Simulation summary

Crystal & Space group & Theory & Result \\
\hline
monoclinic BiInO$_3$ & C2/m, #12 & SevenNet-0 (machine-learned potential) & volume of the conventional unit cell (Z = 4) 308.3 Å³ \\
B1 GaN & - & PET-OMAD-S (machine-learned potential) & volume of the conventional unit cell (8 atoms) 75.28 Å³ \\
orthorhombic NaLiC$_2$ & Imm2, #44 & PBEsol & volume of the conventional unit cell 119.5 Å³; number of formula units Z 2; volume per atom 14.94 Å³ \\
orthorhombic Ti$_3$TaNb$_2$Mn$_3$Ru$_3$ & Cmm2, #35 & SOGGA & volume of the conventional unit cell 334.7 Å³; number of formula units Z 2 \\
rhombohedral LiSnNO & R3m, #160 & SevenNet-l3i5 (machine-learned potential) & volume of the conventional unit cell (hexagonal axes, Z = 3) 166.3 Å³ \\
delta-VN & - & LDA & volume of the conventional unit cell (8 atoms) 66.22 Å³ \\
cubic BaPdTe & F$\bar{4}$3m, #216 & LAK & volume of the conventional unit cell (12 atoms) 391.7 Å³ \\
monoclinic La$_4$Se$_3$SAt$_4$ & Cm, #8 & r2SCAN+D3(BJ) & volume of the conventional unit cell (24 atoms) 919.6 Å³; volume per atom 38.32 Å³ \\
rhombohedral SrMg$_4$GeSb$_2$ & R$\bar{3}$m, #166 & r²SCAN & volume of the conventional unit cell (hexagonal axes) 648.2 Å³; number of formula units Z 3; volume per atom 27.01 Å³ \\
orthorhombic CaZn$_2$PSb & Pmmm, #47 & PET-MAD-S 1.6 (machine-learned potential) & volume of the conventional unit cell (Z = 1) 113.4 Å³ \\
hexagonal MoN & P6$_3$/mmc, #194 & PBEsol & volume of the conventional unit cell 78.30 Å³; number of formula units Z 4 \\
monoclinic CuGeO$_3$ & C2/m, #12 & r2SCAN+U+rVV10 & volume of the conventional unit cell (20 atoms) 223.8 Å³ \\
cubic CuSe & F$\bar{4}$3m, #216 & PET-MAD-S 1.6 (machine-learned potential) & volume of the conventional unit cell (Z = 4) 160.3 Å³ \\
HfTi2W3N6 & P3m1 & RPBE & volume of the conventional unit cell 126.1 Å³; number of formula units Z 1 \\
tetragonal KLiS & P4/nmm, #129 & PET-OMAD-S (machine-learned potential) & volume of the conventional unit cell 125.9 Å³; number of atoms in the cell 6 \\
AgScS2 & R-3m & r²SCAN & volume of the conventional unit cell (hexagonal axes) 233.3 Å³; number of atoms in the cell 12; volume per atom 19.44 Å³ \\